{"compound": "tungstenite (WS2)", "space_group": "P6_3/mmc, #194", "method": "r2SCAN + spin-orbit coupling", "remark": "The undoped crystal's own electrons and holes change the coefficient by 10 μV/K or more up to 10¹⁸ per cm³ at 900 K, and the second set's often at heavier doping and lower temperature too. Those values hang on the gap, and on giving electrons and holes the same relaxation time. r2SCAN usually makes a gap too narrow. HSE06 gives these bands a gap of 1.60 eV", "undoped Seebeck coefficient (900 K) [μV/K]": -54}
{"compound": "Zn5Cu3La2", "space_group": "Ibam, #72", "method": "DFT-r2SCAN", "colour CIELAB (L*)": 82, "colour CIELAB (a*)": 3, "colour CIELAB (b*)": 3, "colour CIELAB (C*)": 4}
{"compound": "Ir3Sr2O8", "space_group": "R-3m, #166", "method": "DFT-r2SCAN", "remark": "the magnetic order is undecided", "largest atomic moment [μB]": 0.12, "magnetisation [T]": 0.06, "size of the spin polarisation at Fermi level [%]": 67}
{"compound": "Mg4Pt5Cu", "space_group": "P4/mmm", "method": "DFT-r2SCAN", "absorption of a small sphere in water (400 to 700 nm) [μm²/μm³]": 18, "absorption of a small sphere in water (700 to 1350 nm) [μm²/μm³]": 5.1}
{"compound": "Tl2ZnNiF6", "space_group": "P4/mmm", "method": "r2SCAN+U", "electron density of states mass [m_e]": 0.90, "effective density of conduction states at 300 K [per cm³]": 2.1e+19, "distance to the next conduction band of its spin [eV]": 0.10, "hole mass [m_e]": 2.0, "hole density of states mass [m_e]": 5.3, "effective density of valence states at 300 K [per cm³]": 3e+20}
{"compound": "GaAs(100) [F-43m] on CdSnP2(100) [I-42d], lattice match 3", "method": "r2SCAN+rVV10 with HSE06 band edges", "remark": "not checked against measurements", "valence offset (film less substrate) [eV]": 0.34, "conduction offset (film less substrate) [eV]": 0.44}
{"compound": "YFe2Ga2B", "space_group": "P4/mmm", "method": "DFT-r2SCAN", "resistivity times mean free path along worst axis [×10⁻¹⁶ Ω m²]": 39.2}
{"compound": "Cu2RuSc2", "space_group": "I4/mmm, #139", "method": "DFT-r2SCAN", "absorption of a small sphere in water (400 to 700 nm) [μm²/μm³]": 15, "absorption of a small sphere in water (700 to 1350 nm) [μm²/μm³]": 6.5}